Calculated properties

MgCo2Al9 in P6/mmm by DFT (r2SCAN) => Co NQCC (absolute value) 6.30 MHz, max. NQR freq. (Co) 1.35 MHz
Sc$_{4}$Au$_{3}$Zn in #123 by DFT (PBEsol) => elastic constant C$_{33}$ 141.2 GPa, elastic constant C$_{44}$ 59.73 GPa, VRH Poisson's ratio 0.325, polycrystalline P-wave velocity 4.196 km/s, aggregate shear-wave velocity V$_{S}$ 2.139 km/s, Θ$_{D}$ (elastic) 269.1 K
PdAu$_{2}$O$_{4}$ in #130 by hybrid DFT (HSE06) => calculated band-gap energy (incl. SOC) 0.00 eV
TaIr2Ni in P4/mmm by hybrid DFT (HSE06) (remark: without LO-TO splitting) => highest optical phonon frequency at Γ 233 1/cm
K$_{2}$CdSiS$_{4}$ in #121 by LC-ωPBE => calculated minimum vertical band gap 8.423 eV
β-TaON, Ta$_{\mathrm{i}}$ defect by hybrid DFT (HSE06) (remark: further charges may be stable) => E$_{ZPL}$ (electron capture, initial charge +4) 1.61 eV, reorganisation energy λ for electron capture by a centre of charge +4 0.46 eV, mean phonon energy of the q → q − 1 electron-capture transition with q = +4 71 meV, lower bound on the Huang–Rhys factor S for electron capture in charge state +4 6.5, classical barrier for nonradiative electron capture in the +4 charge state 0.73 eV, luminescence band maximum for radiative capture of an electron by the defect with charge +4 1.15 eV
HgCd$_{2}$O$_{3}$ in #166, Cu$_{\mathrm{Hg}}$ defect by r2SCAN, against HSE06's band edges => acceptor ionization energy ΔE$_{A}$ from the valence band edge 1.17 eV, ionisation energy of the defect's deepest level with respect to the closer band edge 0.14 eV
(121) Fe$_{4}$Ni surface in #87 by DFT (r2SCAN) => workfunction 4.76 eV
Hf$_{2}$NiIr in #11 by DFT (r2SCAN) => V/N 17.1 A^3/atom
LaMgIrZn$_{2}$ in #44 by DFT (r2SCAN) => density of states at the Fermi level 0.43 per eV per atom
AgCd$_{2}$InS$_{4}$ in #121 by r2SCAN+rVV10 => mass-specific heat capacity at 300 K 0.321 kJ/(kg K)
TlSn2MoF8 in P-1 by r2SCAN+U => calculated VBM–CBM gap 2.66 eV
K$_{3}$GdV$_{2}$O$_{8}$ in #11 by DFT (r2SCAN) => K RMS displacement per axis at 298 K 0.136 Å, Gd RMS displacement per axis at 298 K 0.089 Å, V RMS displacement per axis at 298 K 0.084 Å, O RMS displacement per axis at 298 K 0.133 Å
beta-Ga$_{2}$O$_{3}$ in #12, C$_{\mathrm{O}}$–Sn$_{\mathrm{Ga}}$ complex by hybrid DFT (HSE06) (remark: C_O–Sn_Ga(+5) may not be converged; shallow levels aren't counted) => highest stable charge state 5 e
CaZnO$_{2}$ in #141 by SevenNet-0 (machine-learned potential) => shear modulus (VRH average) 48.13 GPa, aggregate Young's modulus Y (VRH) 127.2 GPa, elastic constant C$_{11}$ 165.7 GPa, elastic constant C$_{12}$ 62.51 GPa, elastic constant C$_{13}$ 98.58 GPa, elastic constant C$_{33}$ 271.4 GPa
ScCoC$_{2}$ in #129 by DFT (r2SCAN) => percentage change in lattice constant a for a volume change of 1% 0.35, percentage change in lattice constant c for a volume change of 1% 0.29
BiCu2GaSe4 in I-42m by r2SCAN shifted to the HSE06 gap + spin-orbit coupling => refractive index at 589 nm (E ⊥ c) 2.93, refractive index for 589 nm light polarised parallel to the c-axis 3.55
Li$_{2}$In$_{2}$SiS$_{6}$ in #9 by DFT (r2SCAN) => stiffness coefficient c$_{11}$ 60.8 GPa, stiffness coefficient c$_{12}$ 22.2 GPa, stiffness coefficient c$_{13}$ 16.9 GPa, stiffness coefficient c$_{22}$ 42.9 GPa, stiffness coefficient c$_{23}$ 15.1 GPa, stiffness coefficient c$_{33}$ 65.5 GPa
CoSO$_{4}$ in #152 by r2SCAN+U => S NQCC (absolute value) 0.457 MHz, max. NQR freq. (S) 0.243 MHz
Zr$_{2}$RhPd in #26 by DFT (r2SCAN) => Zr 4d PDOS at E$_{F}$ (states/eV/Zr atom) 1.00, Rh 4d PDOS at E$_{F}$ (states/eV/Rh atom) 0.25, Pd 4d PDOS at E$_{F}$ (states/eV/Pd atom) 0.14
AcCuOS in #129 by r2SCAN shifted to the HSE06 gap => static refractive index n(0) 2.41, ε$_{∞}$ 5.82, real refractive index (589 nm) 2.53, Δn(λ → ∞) 0.117, refractive-index anisotropy at 589 nm 0.163, Abbe number V$_{d}$ 14
FeInAlF$_{6}$ in #5 by r2SCAN+U and HSE06 => static dielectric constant κ 12.5
K$_{4}$W$_{2}$O$_{6}$S$_{2}$·3H$_{2}$O in #15 by DFT (r2SCAN) => effective mass of electrons along the crystallographic b axis 2.6 m_e, electron effective mass along a 4.4 m_e
Ag$_{2}$HgSiS$_{4}$ in #121 by DFT (r2SCAN) => ab-plane effective electron mass 0.18 m_e, electron effective mass along c 0.30 m_e